Computed values

Cs3Be2Br8 (R-3m)
functional: r2SCAN+rVV10
energy above the convex hull: 71 meV atom⁻¹
cohesive energy of the solid: 3.17 eV atom⁻¹
N(EF): 1.07 per eV per atom
Sommerfeld constant without mass enhancement: 32.9 mJ/(mol K²)
ρ_calc: 3.99 g cm⁻³

HfTaMoIr (F-43m)
functional: DFT (r2SCAN)
energy above the convex hull: 23 meV atom⁻¹
cohesive energy of the solid: 7.38 eV atom⁻¹
N(EF): 0.20 per eV per atom
Sommerfeld constant without mass enhancement: 1.88 mJ/(mol K²)
ρ_calc: 16.01 g cm⁻³
DFT+SOC formation energy: -0.630 eV atom⁻¹

Ge2MoSi2Ta (#12)
functional: PBEsol+DMFT
Sommerfeld constant: 4.164 mJ/(mol K²)

BaCa4Sr8 (#87)
functional: DFT (r2SCAN)
energy above the convex hull: 18 meV atom⁻¹
cohesive energy of the solid: 1.90 eV atom⁻¹
N(EF): 0.44 per eV per atom
Sommerfeld constant without mass enhancement: 13.5 mJ/(mol K²)
ρ_calc: 2.42 g cm⁻³

LaAg4Si2 (Cmmm)
functional: DFT (r2SCAN)
energy above the convex hull: 37 meV atom⁻¹
cohesive energy of the solid: 3.85 eV atom⁻¹
N(EF): 0.34 per eV per atom
Sommerfeld constant without mass enhancement: 5.60 mJ/(mol K²)
ρ_calc: 7.78 g cm⁻³

Co6Ga5Ge (#65)
functional: DFT (r2SCAN)
energy above the convex hull: 24 meV atom⁻¹
cohesive energy of the solid: 4.02 eV atom⁻¹
N(EF): 0.26 per eV per atom
Sommerfeld constant without mass enhancement: 7.4 mJ/(mol K²)
ρ_calc: 9.17 g cm⁻³

Y2RhSnSi (C2/m)
functional: DFT (r2SCAN)
energy above the convex hull: 45 meV atom⁻¹
cohesive energy of the solid: 5.31 eV atom⁻¹
N(EF): 0.52 per eV per atom
Sommerfeld constant without mass enhancement: 6.10 mJ/(mol K²)
ρ_calc: 6.52 g cm⁻³
DFT+SOC formation energy: -0.991 eV atom⁻¹

IrNi4Rh3 (#12)
functional: DFT (r2SCAN)
energy above the convex hull: 62 meV atom⁻¹
cohesive energy of the solid: 5.21 eV atom⁻¹
N(EF): 1.13 per eV per atom
Sommerfeld constant without mass enhancement: 21.36 mJ/(mol K²)
ρ_calc: 12.21 g cm⁻³
DFT+SOC formation energy: 0.047 eV atom⁻¹

NaBaP (P-62m)
functional: PET-OMAD-S (machine-learned potential)
lowest optical phonon frequency at Γ (imaginary shown as negative): 64.93 cm⁻¹
linear CTE α_avg (300 K): 15.55 10⁻⁶/K
Grüneisen coefficient at a temperature of 300 K: 1.108
Cp (300 K): 73.05 J/(mol K)
entropy at 298.15 K: 115.89 J/(mol K)

PrCr2B6 (Immm)
functional: DFT (r2SCAN)
energy above the convex hull: 27 meV atom⁻¹
N(EF): 0.33 per eV per atom
Sommerfeld constant without mass enhancement: 6.93 mJ/(mol K²)
ρ_calc: 5.94 g cm⁻³
net moment of the non-4f electrons: 0.00 μB per formula unit

HfNbSe4 (#10)
functional: PBEsol+DMFT
Sommerfeld constant: 6.924 mJ/(mol K²)

pyrochlore yttrium ruthenate (Y2Ru2O7), -3% biaxial strain in (001), no Poisson relaxation
functional: PBEsol+DMFT
Sommerfeld constant: 135.7 mJ/(mol K²)

BaPt4B (Pnma)
functional: DFT (r2SCAN)
energy above the convex hull: 0.0 meV atom⁻¹
cohesive energy of the solid: 5.81 eV atom⁻¹
N(EF): 0.24 per eV per atom
Sommerfeld constant without mass enhancement: 3.42 mJ/(mol K²)
ρ_calc: 14.68 g cm⁻³
DFT+SOC formation energy: -0.614 eV atom⁻¹

Zn2ZrF8 (C2/m)
functional: DFT (r2SCAN)
entropy of lattice vibrations at 50 K: 24 J/(mol K)
entropy of lattice vibrations at 100 K: 82 J/(mol K)
entropy of lattice vibrations at 200 K: 196 J/(mol K)
entropy of lattice vibrations at 298 K: 283 J/(mol K)
entropy of lattice vibrations at 600 K: 459 J/(mol K)
entropy of lattice vibrations at 1000 K: 595 J/(mol K)

HfPdAu (Cmmm)
functional: DFT (r2SCAN)
energy above the convex hull: 29 meV atom⁻¹
cohesive energy of the solid: 5.41 eV atom⁻¹
N(EF): 0.25 per eV per atom
Sommerfeld constant without mass enhancement: 1.77 mJ/(mol K²)
ρ_calc: 15.19 g cm⁻³
DFT+SOC formation energy: -0.801 eV atom⁻¹

Au6Ba2GaSi (#225)
functional: DFT (r2SCAN)
energy above the convex hull: 92 meV atom⁻¹
cohesive energy of the solid: 3.74 eV atom⁻¹
N(EF): 0.25 per eV per atom
Sommerfeld constant without mass enhancement: 5.9 mJ/(mol K²)
ρ_calc: 10.44 g cm⁻³
DFT+SOC formation energy: -0.513 eV atom⁻¹

ScSe3 (#63)
functional: r2SCAN+rVV10
energy above the convex hull: 84 meV atom⁻¹
cohesive energy of the solid: 4.23 eV atom⁻¹
N(EF): 0.16 per eV per atom
Sommerfeld constant without mass enhancement: 1.48 mJ/(mol K²)
ρ_calc: 5.55 g cm⁻³

AgAsO4Zn (#82)
functional: DFT (r2SCAN)
entropy of lattice vibrations at 50 K: 30.8 J/(mol K)
entropy of lattice vibrations at 100 K: 70.0 J/(mol K)
entropy of lattice vibrations at 200 K: 134.4 J/(mol K)
entropy of lattice vibrations at 298 K: 183.4 J/(mol K)
entropy of lattice vibrations at 600 K: 288.4 J/(mol K)
entropy of lattice vibrations at 1000 K: 372.4 J/(mol K)

AsPt6SbSr2 (#59)
functional: DFT (r2SCAN)
energy above the convex hull: 21 meV atom⁻¹
cohesive energy of the solid: 5.08 eV atom⁻¹
N(EF): 0.37 per eV per atom
Sommerfeld constant without mass enhancement: 8.7 mJ/(mol K²)
ρ_calc: 12.04 g cm⁻³
DFT+SOC formation energy: -0.728 eV atom⁻¹

chalcopyrite BeSnAs2 (I-42d)
functional: self-consistent phonons (a learned potential corrected by r2SCAN, on DFT's structure as the potential relaxed it when warm)
lattice vibrational entropy at T = 600 K (SCPH, ML force field corrected to r2SCAN): 180.8 J/(mol K)
vibrational contribution to the free energy at 600 K by SCPH with an interatomic potential corrected to the r2SCAN level: -119.5 meV atom⁻¹
SCPH volume V at T = 600 K with an interatomic potential corrected to the r2SCAN level: 22.59 A^3/atom
SCPH anharmonicity parameter σ at T = 600 K with an interatomic potential corrected to the r2SCAN level: 0.263

Au2BaIn (#62)
functional: DFT (r2SCAN)
energy above the convex hull: 42 meV atom⁻¹
cohesive energy of the solid: 3.50 eV atom⁻¹
N(EF): 0.30 per eV per atom
Sommerfeld constant without mass enhancement: 2.80 mJ/(mol K²)
ρ_calc: 9.98 g cm⁻³
DFT+SOC formation energy: -0.673 eV atom⁻¹

Co2Na5S5 (#107)
functional: DFT (r2SCAN)
energy above the convex hull: 46 meV atom⁻¹
cohesive energy of the solid: 3.43 eV atom⁻¹
N(EF): 0.19 per eV per atom
Sommerfeld constant without mass enhancement: 5.4 mJ/(mol K²)
ρ_calc: 2.63 g cm⁻³

Ce3NCl3 (P21/m)
functional: DFT (r2SCAN)
energy above the convex hull: 65 meV atom⁻¹
cohesive energy of the solid: 5.01 eV atom⁻¹
N(EF): 0.38 per eV per atom
Sommerfeld constant without mass enhancement: 6.23 mJ/(mol K²)
ρ_calc: 5.30 g cm⁻³

GeTe5Y6 (#12)
functional: r2SCAN+rVV10
energy above the convex hull: 0.0 meV atom⁻¹
cohesive energy of the solid: 5.11 eV atom⁻¹
N(EF): 0.45 per eV per atom
Sommerfeld constant without mass enhancement: 12.7 mJ/(mol K²)
ρ_calc: 6.04 g cm⁻³
DFT+SOC formation energy: -1.553 eV atom⁻¹